Q: What does PBEsol give for NbIr3 in Pm-3m?
A: The near-Fermi-level density of states (DOS, window half-width ≈ 0.2 eV) is 0.389 states/eV per atom, the average band velocity magnitude at EF is 6.103 10⁵ m/s, the shear modulus (VRH average) is 221.8 GPa, the aggregate Young's modulus Y (VRH) is 549.2 GPa, the C11 is 569.5 GPa and the C12 is 238.8 GPa.

Task: estimate the r2SCAN, for the best-conducting or the mean polarisation result for Ti2Sc3N5 in R-3m.
Answer: lowest plasmon energy (best-conducting or mean polarization) 1.81 eV

Task: estimate the HSE06 result for TaLaBa2O6 in C2/m.
Answer: static dielectric constant κ 40.7
When Ba(La0.5Ta0.5)O3 (alloy) is measured, the static permittivity is 37 (ceramic, microwave).

Task: estimate the r2SCAN0 result for MgCaCs2F6 in R-3m.
Answer: computed bandgap 10.55 eV

Q: What does r2SCAN give for ThCaF6 in P-6m2?
A: The crystal density is 6.20 g/cc, the energy above the lowest-energy combination of other phases is 76 meV/atom and the atomization energy per atom is 5.95 eV atom⁻¹.

Q: What does r2SCAN+rVV10 give for NaPt2Se3 in R-3m?
A: The cell volume per atom is 22.5 A^3/atom.

Q: What does PBE give for Fe2Cr3B in P4_132?
A: The highest spin magnetic moment among all atomic sites is 1.890 μ_B.

Q: What does r2SCAN give for ZrBeSi in P-6m2 (no spin)?
A: The E_f is -0.78 eV atom⁻¹.